NbSnBi (Fddd)
functional: DFT (r2SCAN)
ε″ (interband, 0.5 eV): 37
ε″ (interband, 0.75 eV): 40
ε″ (interband, 1 eV): 38
ε″ (interband, 1.25 eV): 31
ε″ (interband, 1.5 eV): 29
ε″ (interband, 2 eV): 27

MgAu₂Sn (Pm, monoclinic)
functional: DFT (r2SCAN)
ε″ (interband, 3 eV): 7.6
ε″ (interband, 5 eV): 4.0

Y₃Mg₇Ru (P6₃/mmc, hexagonal)
functional: DFT (r2SCAN)
ε″ (interband, 0.5 eV): 156
ε″ (interband, 0.75 eV): 77
ε″ (interband, 1 eV): 46
ε″ (interband, 1.25 eV): 28
ε″ (interband, 1.5 eV): 19
ε″ (interband, 2 eV): 13

Hf₃Ru₄Ga (Pmmm, orthorhombic)
functional: DFT (r2SCAN)
ε″ (interband, 3 eV): 20
ε″ (interband, 5 eV): 15

Fe₂Ni₉Al (P4/mmm, tetragonal)
functional: DFT (r2SCAN)
ε″ (interband, 0.5 eV): 91
ε″ (interband, 0.75 eV): 51
ε″ (interband, 1 eV): 35
ε″ (interband, 1.25 eV): 40
ε″ (interband, 1.5 eV): 39
ε″ (interband, 2 eV): 31

LaY₅S₆ (C2/m, monoclinic)
functional: DFT (r2SCAN)
ε″ (interband, 0.5 eV): 14
ε″ (interband, 0.75 eV): 4.8
ε″ (interband, 1 eV): 2.5
ε″ (interband, 1.25 eV): 1.9
ε″ (interband, 1.5 eV): 1.6
ε″ (interband, 2 eV): 1.6

CaNi₄Ag (F4̄3m, cubic)
functional: DFT (r2SCAN)
ε″ (interband, 3 eV): 10
ε″ (interband, 5 eV): 5.1

Y4PdTe2Se (P2/m)
functional: r²SCAN+rVV10
ε″ (interband, 0.5 eV): 44
ε″ (interband, 0.75 eV): 29
ε″ (interband, 1 eV): 17
ε″ (interband, 1.25 eV): 10
ε″ (interband, 1.5 eV): 6.4
ε″ (interband, 2 eV): 5.5

Ba₂ZnSi (P2₁/m, monoclinic)
functional: DFT (r2SCAN)
ε″ (interband, 3 eV): 9.9
ε″ (interband, 5 eV): 5.0

YAg3 (Pm-3n)
functional: DFT (r2SCAN)
ε″ (interband, 0.5 eV): 0.11
ε″ (interband, 0.75 eV): 2.6
ε″ (interband, 1 eV): 23
ε″ (interband, 1.25 eV): 41
ε″ (interband, 1.5 eV): 45
ε″ (interband, 2 eV): 30

V4Mo3Cr2 (C2/m)
functional: DFT (r2SCAN)
ε″ (interband, 3 eV): 24
ε″ (interband, 5 eV): 14

BaSrCuGe2Si (Fmmm)
functional: DFT (r2SCAN)
ε″ (interband, 0.5 eV): 14
ε″ (interband, 0.75 eV): 23
ε″ (interband, 1 eV): 17
ε″ (interband, 1.25 eV): 11
ε″ (interband, 1.5 eV): 13
ε″ (interband, 2 eV): 16